Crystal; Space group; Theory; Result
HgZnSeTe; R3m; PET-MAD-S 1.6 (machine-learned potential); "cell volume (hexagonal axes) 347.9 Å³; number of formula units Z 3; volume per atom 28.99 Å³"
AgScF4; R-3m; SevenNet-l3i5 (machine-learned potential); "cell volume (hexagonal axes) 249.2 Å³; number of formula units Z 3"
Tl2Tb2HfS6; C2/m; r²SCAN+rVV10; "cell volume 586.5 Å³; number of atoms in the cell 22"
Tb2MgGa2; P4/mbm; r2SCAN meta-GGA; "cell volume 234.0 Å³; number of atoms in the cell 10"